Computed values

Within r²SCAN with spin–orbit coupling, electrons in YBiO3 (space group C2/m) is found to have a Seebeck coefficient at 600 K (doping 1e+18 per cm³) of -639 μV/K, a Seebeck coefficient at 600 K (doping 1e+19 per cm³) of -441 μV/K, a Seebeck coefficient at 600 K (doping 1e+20 per cm³) of -248 μV/K and a Seebeck coefficient at 600 K (doping 1e+21 per cm³) of -95 μV/K.
Within r²SCAN with spin–orbit coupling, electrons in GeS2 (space group P42/nmc) is found to have a Seebeck coefficient at 600 K (doping 1e+18 per cm³) of -424 μV/K, a Seebeck coefficient at 600 K (doping 1e+19 per cm³) of -238 μV/K, a Seebeck coefficient at 600 K (doping 1e+20 per cm³) of -138 μV/K and a Seebeck coefficient at 600 K (doping 1e+21 per cm³) of -97 μV/K.
Within HSE06 with spin–orbit coupling, electron carriers in B6 O1 (space group #166) is found to have a Seebeck coefficient at 600 K (doping 1e+18 per cm³) of -440 μV/K, a Seebeck coefficient at 600 K (doping 1e+19 per cm³) of -247 μV/K and a Seebeck coefficient at 600 K (doping 1e+20 per cm³) of -89 μV/K.
Electron carriers in ordered In$_{0.5}$Ga$_{2.5}$As$_2$ (space group #160) was studied in r²SCAN with spin–orbit coupling (remark: The undoped crystal's own electrons and holes change the coefficient by 10 μV/K or more up to 10²¹ per cm³ at 300 K, up to 10²¹ at 600 K and up to 10²¹ at 900 K, and the second set's often at heavier doping and lower temperature too. Those values hang on the overlap, and on giving electrons and holes the same relaxation time. r2SCAN can close a real gap. HSE06 gives these bands no gap), where its Seebeck coefficient at 600 K (doping 1e+20 per cm³) equals -7 μV/K and its Seebeck coefficient at 600 K (doping 1e+21 per cm³) equals -5 μV/K.
Holes in monoclinic YO(OH) was studied in r²SCAN with spin–orbit coupling, where its Seebeck coefficient at 600 K (doping 1e+18 per cm³) equals 692 μV/K, its Seebeck coefficient at 600 K (doping 1e+19 per cm³) equals 494 μV/K, its Seebeck coefficient at 600 K (doping 1e+20 per cm³) equals 298 μV/K and its Seebeck coefficient at 600 K (doping 1e+21 per cm³) equals 124 μV/K.
Electron carriers in S1 Se1 Sn1 Sr1 (space group #25) was studied in HSE06 with spin–orbit coupling, where its Seebeck coefficient at 600 K (doping 1e+18 per cm³) equals -395 μV/K, its Seebeck coefficient at 600 K (doping 1e+19 per cm³) equals -227 μV/K and its Seebeck coefficient at 600 K (doping 1e+20 per cm³) equals -89 μV/K.
Holes in Ag(C$_4$H$_4$N$_2$)(NO$_2$) (space group #15) was studied in r²SCAN with spin–orbit coupling, where its Seebeck coefficient at 600 K (doping 1e+18 per cm³) equals 734 μV/K, its Seebeck coefficient at 600 K (doping 1e+19 per cm³) equals 535 μV/K, its Seebeck coefficient at 600 K (doping 1e+20 per cm³) equals 338 μV/K and its Seebeck coefficient at 600 K (doping 1e+21 per cm³) equals 150 μV/K.
Within r²SCAN with spin–orbit coupling, holes in ordered Ba$_{1.5}$Sr$_{0.5}$Sn (space group #72) (remark: The undoped crystal's own electrons and holes change the coefficient by 10 μV/K or more up to 10¹⁸ per cm³ at 300 K, up to 10¹⁹ at 600 K and up to 10²⁰ at 900 K, and the second set's often at heavier doping and lower temperature too. Those values hang on the gap, and on giving electrons and holes the same relaxation time. r2SCAN usually makes a gap too narrow) is found to have a Seebeck coefficient at 600 K (doping 1e+19 per cm³) of 167 μV/K, a Seebeck coefficient at 600 K (doping 1e+20 per cm³) of 149 μV/K and a Seebeck coefficient at 600 K (doping 1e+21 per cm³) of 49 μV/K.